{"compound": "RhSi3As2", "space_group": "P1", "method": "DFT-r2SCAN", "electrons per atom (filled shells, Rh 4d)": 8.3, "band centre from the valence band top (filled shells, Rh 4d) [eV]": -2.98, "electrons per atom (filled shells, Si 3p)": 2.6, "band centre from the valence band top (filled shells, Si 3p) [eV]": -3.65, "electrons per atom (filled shells, As 4s)": 1.5, "band centre from the valence band top (filled shells, As 4s) [eV]": -11.06}